Task: estimate the r2SCAN meta-GGA result for La3GaC (space group C2/m).
Answer: elastic constant (C46) -2.0 GPa

Q: What does r2SCAN meta-GGA give for Ga₃InBAs₅ (space group R3m, No. 160) (at p = 8 GPa)?
A: The lattice constant a is 3.828 Å, the lattice constant c is 47.74 Å, the density is 5.832 g/cm³, the mean distance to the nearest neighbour is 2.301 Å, the shortest distance from Ga to its first shell of neighbours is 2.355 Å and the longest distance from Ga to its first shell of neighbours is 2.381 Å.

Q: What does r2SCAN meta-GGA give for Ga₂In₃Ag₆ (space group P1̄, No. 2)?
A: The states at the Fermi level is 0.27 per eV per atom.

Task: estimate the r2SCAN meta-GGA result for ScHf2Pt2 (space group P4/mbm).
Answer: interband ε2 (0.5 eV) 78, interband ε2 (0.75 eV) 43, interband ε2 (1 eV) 43, interband ε2 (1.25 eV) 37, interband ε2 (1.5 eV) 28 and interband ε2 (2 eV) 19

Q: What does r2SCAN+rVV10 give for C₉H₁₄N₂O₂S₂ (space group P1̄, No. 2)?
A: The shear modulus is 3.9 GPa, the Young's modulus is 10.5 GPa, the Poisson ratio is 0.35, the density is 1.47 g/cm³, the hydrostatic bulk modulus is 11.3 GPa and the universal anisotropy index is 7.4.

Q: What does DFT (PBEsol) give for Zr₂HfC₃ (space group P3m1, No. 156) (under biaxial strain of +1.6% in the (0001) plane, other dimensions fixed)?
A: The energy relative to the unstrained cell is 8.583 meV/atom and the mean in-plane stress, positive in tension is 5.251 GPa.

Task: estimate the r2SCAN meta-GGA result for Sn₄Mg₃Ba₂ (space group C2/m, No. 12).
Answer: resistivity times mean free path along worst axis 81.6 ×10⁻¹⁶ Ω m²

Task: estimate the HSE06 hybrid DFT result for Ru2InP (space group Pmmn).
Answer: calculated band gap with spin-orbit coupling 0.00 eV

Q: What does vdW-DF2 give for AlB2-type HfB₂ (space group P6/mmm, No. 191)?
A: The isotropic shear modulus is 212 GPa, the isotropic Young's modulus is 487 GPa, the isotropic Poisson's ratio is 0.151, the elastic constant C11 is 543 GPa, the elastic constant C12 is 73.5 GPa and the elastic constant C13 is 119 GPa.
Experiment gives it a shear modulus of 223 GPa (ceramic), a Young's modulus of 480 GPa (hexagonal) and a Poisson's ratio of 0.12 (AlB2 type).

Task: estimate the DFT-LDA result for Se5S3 (space group P1) (at 4 GPa).
Answer: volume 21 Å³ per atom

Task: estimate the r2SCAN meta-GGA result for GaV₃CN (space group P3̄m1, No. 164).
Answer: density 6.32 g/cm³

Task: estimate the DFT (PBEsol) result for Ge₃Si₂C (space group Cm, No. 8) (at p = 3 GPa).
Answer: volume 17 Å³ per atom

Task: estimate the HSE06 with spin–orbit coupling result for hole transport in ScYF₆ (space group Fm3̄m, No. 225).
Answer: Seebeck coefficient at 600 K (doping 1e+18 per cm³) 872 μV/K, Seebeck coefficient at 600 K (doping 1e+19 per cm³) 674 μV/K, Seebeck coefficient at 600 K (doping 1e+20 per cm³) 476 μV/K and Seebeck coefficient at 600 K (doping 1e+21 per cm³) 276 μV/K

Q: What does r2SCAN+rVV10 give for NbAgCs₂S₄ (space group Fddd, No. 70)?
A: The hole mass (along a) is 0.90 m_e, the hole mass (along b) is 3.8 m_e and the hole mass (along c) is 37 m_e.

Task: estimate the r2SCAN meta-GGA result for HfYN₂ (space group R3̄m, No. 166).
Answer: density 9.53 g/cm³, energy above competing phases -16 meV/atom, cohesive energy 7.02 eV/atom and states at Fermi level 0.21 per eV per atom

Task: estimate the DFT (PBEsol) result for ZnNiCaSi₂ (space group I4̄m2, No. 119).
Answer: volume 16 Å³ per atom

Task: estimate the r2SCAN with HSE06 band edges result for a MgCu₂/Ge(001) Schottky contact (remark: this method failed its lab check).
Answer: electron barrier 0.36 eV and hole barrier 0.29 eV

Task: estimate the r2SCAN meta-GGA result for FeCrCaC₂ (space group I4̄m2, No. 119).
Answer: states at the Fermi level 0.40 per eV per atom

Task: estimate the r2SCAN meta-GGA result for the (2 2 1) face of cuprite Cu₂O (terminated by half a layer of Cu over O, from the bulk band edges).
Answer: surface electron affinity 4.1 eV
In the lab, Cu2O (cuprite, Pn-3m) shows a surface electron affinity of 3.1 eV (300 K, approximate value).

Task: estimate the HSE06 hybrid DFT result for D022 NbAl3 (space group I4/mmm).
Answer: lowest optical phonon at the zone centre (negative if imaginary) 177.9 cm⁻¹

Task: estimate the HSE06 hybrid DFT result for V on Te's site in amorphous TeO2 (mean over sites) (remark: this method missed its lab check; a learned potential made the glass; only 3 of 6 sites gave a value).
Answer: vertical level above valence band (charge +1 to 0) 2.73 eV and vertical level below conduction band (charge +1 to 0) 1.20 eV

Task: estimate the r2SCAN meta-GGA result for HfSe₂O₆ (space group P2₁/c, No. 14).
Answer: mean phonon frequency (Hf) 152 cm-1, mean phonon frequency (Se) 262 cm-1 and mean phonon frequency (O) 429 cm-1

Q: What does r2SCAN and HSE06 give for ZnCuBa₂O₄ (space group P4/mmm, No. 123)?
A: The static dielectric constant is 11.

Task: estimate the r2SCAN meta-GGA result for ordered Ba₀.₅Ca₀.₅Zr₄P₆O₂₄ (space group P1̄, No. 2).
Answer: field gradient Vzz (Ba) -21.8 ×10²¹ V/m², field gradient's asymmetry (Ba) 0.09, quadrupole coupling size (Ba) 124 MHz, highest NQR line (Ba) 62.2 MHz, field gradient Vzz (Ca) -4.70 ×10²¹ V/m² and field gradient's asymmetry (Ca) 0.19